Simulation summary

Formula & Symmetry & Method & Remark & Result \\
\hline
Cs2Al2Si3O10 & Fdd2, no. 43 & r²SCAN & signs depend on the cell's orientation & ionic contribution to the electro-optic coefficient r33 0.80 pm/V; ionic contribution to the electro-optic coefficient r23 -0.60 pm/V; ionic contribution to the electro-optic coefficient r13 0.52 pm/V; ionic contribution to the electro-optic coefficient r42 0.24 pm/V; ionic contribution to the electro-optic coefficient r51 -0.08 pm/V \\
Ga7S10 & R32 & r²SCAN & signs depend on the cell's orientation & ionic contribution to the electro-optic coefficient r11 -0.07 pm/V; ionic contribution to the electro-optic coefficient r41 0.36 pm/V \\
CsNbB2O6 & Pmn21, no. 31 & r²SCAN & signs depend on the cell's orientation & ionic contribution to the electro-optic coefficient r33 -1.78 pm/V; ionic contribution to the electro-optic coefficient r13 1.47 pm/V; ionic contribution to the electro-optic coefficient r51 -0.90 pm/V; ionic contribution to the electro-optic coefficient r23 0.62 pm/V; ionic contribution to the electro-optic coefficient r42 -0.09 pm/V \\
ordered GeSe0.5S1.5 & Cm, no. 8 & r²SCAN and r²SCAN+rVV10 & signs depend on the cell's orientation & ionic contribution to the electro-optic coefficient r11 -0.03 pm/V; ionic contribution to the electro-optic coefficient r23 -0.01 pm/V; ionic contribution to the electro-optic coefficient r33 0.33 pm/V; ionic contribution to the electro-optic coefficient r42 0.16 pm/V; ionic contribution to the electro-optic coefficient r53 0.09 pm/V; ionic contribution to the electro-optic coefficient r51 0.17 pm/V \\
PrP3O9·3H2O & P-6, no. 174 & r²SCAN & signs depend on the cell's orientation & ionic contribution to the electro-optic coefficient r22 0.62 pm/V; ionic contribution to the electro-optic coefficient r11 0.34 pm/V \\
InGaS3 & P61 & r²SCAN & signs depend on the cell's orientation & ionic contribution to the electro-optic coefficient r33 -0.03 pm/V; ionic contribution to the electro-optic coefficient r13 -0.16 pm/V; ionic contribution to the electro-optic coefficient r51 -0.14 pm/V; ionic contribution to the electro-optic coefficient r41 0.06 pm/V \\
kuksite (Pb3Zn3(TeO6)(PO4)2) & - & r²SCAN & signs depend on the cell's orientation & ionic contribution to the electro-optic coefficient r11 7.47 pm/V; ionic contribution to the electro-optic coefficient r41 0.76 pm/V \\
ordered BeSnAs1.5P0.5 & C2, no. 5 & r²SCAN & signs depend on the cell's orientation & ionic contribution to the electro-optic coefficient r61 0.02 pm/V; ionic contribution to the electro-optic coefficient r43 -0.35 pm/V; ionic contribution to the electro-optic coefficient r41 0.13 pm/V; ionic contribution to the electro-optic coefficient r32 -0.52 pm/V; ionic contribution to the electro-optic coefficient r12 0.37 pm/V; ionic contribution to the electro-optic coefficient r52 -0.35 pm/V \\